Crystal & Space group & Method & Result \\
\hline
TaVSi2As2 & P4mm & GGA-PBEsol & minimum optical phonon frequency ω_min at the Γ point (imaginary modes negative) 108.1 cm^-1 \\
NbPtSi & Pnma & r²SCAN & elastic stiffness constant C11 326 GPa; elastic stiffness constant C12 188 GPa; elastic stiffness constant C13 152 GPa; elastic stiffness constant C22 321 GPa; elastic stiffness constant C23 185 GPa; elastic stiffness constant C33 381 GPa \\